First-principles data

Crystal; Symmetry; Functional; Unit cell volume (36 atoms) [Å³]
Tl2Zn3RhF12; C2/m; DFT-r2SCAN; 576.0